K2TiWO6 (Amm2) by SevenNet-0 (machine-learned potential) => unit cell volume (Z = 2) 257.4 Å³
Ti2V3Cr (R-3m) by PBEsol => unit cell volume (hexagonal axes, Z = 3) 252.8 Å³
NbRu3Al2 (P-3m1) by optB88-vdW => unit cell volume 87.49 Å³, number of formula units Z 1
BiBr3 (C2/m) by rev-vdW-DF2 => unit cell volume (16 atoms) 583.6 Å³
Li3GaI4 (I4/mmm) by r²SCAN => unit cell volume 477.4 Å³, number of formula units Z 2
La5RuPb3 (P63/mcm) by r²SCAN => unit cell volume 586.1 Å³, number of atoms in the cell 18
Hf3Zr3PtSb2 (P-62m) by HSE06 => unit cell volume (Z = 1) 193.3 Å³
YRu3AlAs (P-6m2) by HSE06 => unit cell volume (6 atoms) 99.19 Å³, volume per atom 16.53 Å³
LaYO3 (P-6m2) by SevenNet-l3i5+D3(BJ) (machine-learned potential) => unit cell volume (5 atoms) 101.9 Å³
Zr6O (Pnma) by r²SCAN => unit cell volume (28 atoms) 574.0 Å³, volume per atom 20.50 Å³
Hf4FeSi (P4/mcc) by PBEsol => unit cell volume 215.9 Å³, number of atoms in the cell 12, volume per atom 18.00 Å³
ilmenite ZnSnO3 by HSE06 => unit cell volume (hexagonal axes) 344.1 Å³, number of atoms in the cell 30, volume per atom 11.47 Å³